DFT results

With r2SCAN, we obtain for ScCr2B6 (Immm) an energy above hull of 105 meV/atom, a cohesive energy of 5.85 eV/atom, a states at Fermi level of 0.36 per eV per atom, an unenhanced Sommerfeld coefficient of 7.65 mJ/(mol K²) and a density of 4.50 g/cm³.
Calculations on orthorhombic scandium iron telluride Sc6Fe2Te (Immm) with r2SCAN yield an energy above hull of 123 meV/atom, a cohesive energy of 4.22 eV/atom, a states at Fermi level of 0.80 per eV per atom, an unenhanced Sommerfeld coefficient of 17.01 mJ/(mol K²), a density of 4.45 g/cm³ and a formation energy with spin-orbit coupling of -0.242 eV/atom.
Calculations on BaIrSb2 (Cmcm) with r²SCAN+rVV10 yield an energy above hull of 0.0 meV/atom, a cohesive energy of 4.64 eV/atom, a states at Fermi level of 0.37 per eV per atom, an unenhanced Sommerfeld coefficient of 3.48 mJ/(mol K²), a density of 8.80 g/cm³ and a formation energy with spin-orbit coupling of -0.778 eV/atom.
With r2SCAN, we obtain for HoMn2Ge2 (I4/mmm) an energy above hull of 0.0 meV/atom, a states at Fermi level of 0.50 per eV per atom, an unenhanced Sommerfeld coefficient of 5.90 mJ/(mol K²), a density of 7.81 g/cm³ and a net moment without 4f moments of 0.00 μB per formula unit.
With r2SCAN, we obtain for orthorhombic iron cobalt boride FeCo2B (Pnma) an energy above hull of 74 meV/atom, a cohesive energy of 5.26 eV/atom, a states at Fermi level of 0.59 per eV per atom, an unenhanced Sommerfeld coefficient of 5.56 mJ/(mol K²) and a density of 8.05 g/cm³.
Calculations on orthorhombic Ca3Cu2Al3 intermetallic (Pnma) with r2SCAN yield an energy above hull of 63 meV/atom, a cohesive energy of 3.34 eV/atom, a states at Fermi level of 0.56 per eV per atom, an unenhanced Sommerfeld coefficient of 10.64 mJ/(mol K²) and a density of 3.09 g/cm³.
With r2SCAN, we obtain for trigonal yttrium actinium copper germanide YAcCu2Ge2 (P-3m1) an energy above hull of 0.0 meV/atom, a cohesive energy of 4.59 eV/atom, a states at Fermi level of 0.24 per eV per atom, an unenhanced Sommerfeld coefficient of 3.42 mJ/(mol K²), a density of 7.62 g/cm³ and a formation energy with spin-orbit coupling of -0.724 eV/atom.
Calculations on hexagonal LiBa2AuBi2 intermetallic (P-6m2) with r²SCAN+rVV10 yield an energy above hull of 3 meV/atom, a cohesive energy of 3.47 eV/atom, a states at Fermi level of 0.02 per eV per atom, an unenhanced Sommerfeld coefficient of 0.30 mJ/(mol K²), a density of 7.63 g/cm³ and a formation energy with spin-orbit coupling of -0.956 eV/atom.
With r²SCAN+rVV10, we obtain for La6Ge2Se3S (C2/m) an energy above hull of 18 meV/atom, a cohesive energy of 5.66 eV/atom, a states at Fermi level of 0.32 per eV per atom, an unenhanced Sommerfeld coefficient of 9.1 mJ/(mol K²) and a density of 6.02 g/cm³.
With r2SCAN, we obtain for VMoGaC (P-3m1) an energy above hull of 53 meV/atom, a cohesive energy of 5.54 eV/atom, a states at Fermi level of 0.42 per eV per atom, an unenhanced Sommerfeld coefficient of 3.92 mJ/(mol K²) and a density of 7.61 g/cm³.
With r2SCAN, we obtain for tetragonal Rh2AuGa intermetallic (P4/mmm) an energy above hull of 65 meV/atom, a cohesive energy of 4.59 eV/atom, a states at Fermi level of 0.69 per eV per atom, an unenhanced Sommerfeld coefficient of 6.52 mJ/(mol K²), a density of 13.38 g/cm³ and a formation energy with spin-orbit coupling of -0.309 eV/atom.
With r2SCAN, we obtain for tetragonal HfNb2Al intermetallic (P4/mmm) an energy above hull of 64 meV/atom, a cohesive energy of 5.91 eV/atom, a states at Fermi level of 0.94 per eV per atom, an unenhanced Sommerfeld coefficient of 8.88 mJ/(mol K²), a density of 8.85 g/cm³ and a formation energy with spin-orbit coupling of -0.209 eV/atom.
Calculations on hexagonal Zr6MnSn2 intermetallic (P-62m) with r2SCAN yield an energy above hull of 22 meV/atom, a cohesive energy of 5.26 eV/atom, a states at Fermi level of 0.75 per eV per atom, an unenhanced Sommerfeld coefficient of 15.93 mJ/(mol K²), a density of 7.02 g/cm³ and a formation energy with spin-orbit coupling of -0.384 eV/atom.
Calculations on tetragonal platinum copper germanide Pt2CuGe (P4/mmm) with r2SCAN yield an energy above hull of 98 meV/atom, a cohesive energy of 5.03 eV/atom, a states at Fermi level of 0.32 per eV per atom, an unenhanced Sommerfeld coefficient of 3.00 mJ/(mol K²), a density of 15.37 g/cm³ and a formation energy with spin-orbit coupling of -0.223 eV/atom.
With r2SCAN, we obtain for monoclinic TaPd3Au intermetallic (C2/m) an energy above hull of 80 meV/atom, a cohesive energy of 5.05 eV/atom, a states at Fermi level of 0.40 per eV per atom, an unenhanced Sommerfeld coefficient of 4.75 mJ/(mol K²), a density of 14.45 g/cm³ and a formation energy with spin-orbit coupling of -0.323 eV/atom.
Calculations on hexagonal gadolinium yttrium oxide GdYO2 (P6_3/mmc) with r2SCAN yield an energy above hull of 98 meV/atom, a cohesive energy of 6.55 eV/atom, a states at Fermi level of 0.07 per eV per atom, an unenhanced Sommerfeld coefficient of 0.68 mJ/(mol K²) and a density of 6.30 g/cm³.
Calculations on rhombohedral lithium strontium silver antimonide Li2SrAg2Sb2 (R-3m) with r2SCAN yield an energy above hull of 0.0 meV/atom, a cohesive energy of 2.93 eV/atom, a states at Fermi level of 0.08 per eV per atom, an unenhanced Sommerfeld coefficient of 1.26 mJ/(mol K²), a density of 5.73 g/cm³ and a formation energy with spin-orbit coupling of -0.680 eV/atom.
With r2SCAN, we obtain for tetragonal ZrCoBC (P4/nmm) an energy above hull of 17 meV/atom, a cohesive energy of 6.69 eV/atom, a states at Fermi level of 0.23 per eV per atom, an unenhanced Sommerfeld coefficient of 2.20 mJ/(mol K²) and a density of 6.81 g/cm³.
With r2SCAN, we obtain for Au6AlGe2 (C2/m) an energy above hull of 115 meV/atom, a cohesive energy of 3.55 eV/atom, a states at Fermi level of 0.33 per eV per atom, an unenhanced Sommerfeld coefficient of 6.93 mJ/(mol K²), a density of 13.73 g/cm³ and a formation energy with spin-orbit coupling of -0.009 eV/atom.
With r2SCAN, we obtain for tetragonal magnesium platinum boride Mg2Pt6B (P4/mmm) an energy above hull of 89 meV/atom, a cohesive energy of 5.47 eV/atom, a states at Fermi level of 0.45 per eV per atom, an unenhanced Sommerfeld coefficient of 9.63 mJ/(mol K²), a density of 15.33 g/cm³ and a formation energy with spin-orbit coupling of -0.576 eV/atom.
With r²SCAN+rVV10, we obtain for monoclinic Th4GeAsSe2 (P2/m) an energy above hull of 0.0 meV/atom, a cohesive energy of 6.29 eV/atom, a states at Fermi level of 0.62 per eV per atom, an unenhanced Sommerfeld coefficient of 11.68 mJ/(mol K²), a density of 9.55 g/cm³ and a formation energy with spin-orbit coupling of -1.545 eV/atom.
Calculations on orthorhombic Sc3Zn3Al2 intermetallic (Cmcm) with r2SCAN yield an energy above hull of 55 meV/atom, a cohesive energy of 3.37 eV/atom, a states at Fermi level of 0.64 per eV per atom, an unenhanced Sommerfeld coefficient of 12.00 mJ/(mol K²) and a density of 4.36 g/cm³.
With r2SCAN, we obtain for hexagonal BaAgZn intermetallic (P-6m2) an energy above hull of 20 meV/atom, a cohesive energy of 2.37 eV/atom, a states at Fermi level of 0.68 per eV per atom, an unenhanced Sommerfeld coefficient of 4.77 mJ/(mol K²) and a density of 5.93 g/cm³.
With r2SCAN, we obtain for cubic iron cobalt gallium germanide FeCoGaGe (F-43m) an energy above hull of 213 meV/atom, a cohesive energy of 3.98 eV/atom, a states at Fermi level of 0.29 per eV per atom, an unenhanced Sommerfeld coefficient of 2.72 mJ/(mol K²) and a density of 8.95 g/cm³.